DFT results

Crystal & Symmetry & Case & Method & Remark & Result \\
\hline
FeNi6Ge & P4/mmm & - & DFT-r2SCAN & - & calculated bandgap 0.00 eV \\
cubic Au(111)/cubic Sr$_{3}$BiN(110) stack & - & - & r2SCAN+rVV10 & - & shortest distance across the interface 2.94 Å \\
red bronze Mo$_{3}$KO$_{9}$ & - & - & r2SCAN+U shifted to the HSE06 gap & - & refractive index at 589 nm for light polarized along b 1.35; refractive index at 589 nm in a direction 23° from the a axis 2.32; n(589 nm) at 25° from c 3.15 \\
Rb2Mg3SnAs4 & Cm & - & r2SCAN+rVV10 & - & orbital-resolved DOS at E$_{F}$ for Sn 5s (eV⁻¹ per Sn atom) 0.005; orbital-resolved DOS at E$_{F}$ for Sn 5p (eV⁻¹ per Sn atom) 0.003; orbital-resolved DOS at E$_{F}$ for As 4s (eV⁻¹ per As atom) 0.001; orbital-resolved DOS at E$_{F}$ for As 4p (eV⁻¹ per As atom) 0.026 \\
yttrium dititanate & P2$_{1}$/c, #14 & - & DFT-r2SCAN & - & static relative permittivity 12.9 \\
ErPrH$_{2}$Cl$_{4}$ & P$\bar{6}$m2, #187 & native H interstitial & DFT-HSE06 & 4f levels left out & (+/−) transition level above the valence band 3.57 eV; (+/−) transition level below the conduction band 1.43 eV \\
Au$_{4}$PtSr & P$\bar{6}$m2, #187 & - & SevenNet-l3i5 (machine-learned potential) & - & formation energy per atom -0.44 eV atom⁻¹ \\
luzonite-type In$_{0.25}$Ga$_{0.75}$N & - & - & r2SCAN shifted to the HSE06 gap & - & direct absorption coefficient at 589 nm 0.00 per μm; η$_{max}$ of an ideal 0.5 μm thick solar cell (direct transitions only) 19.1 % \\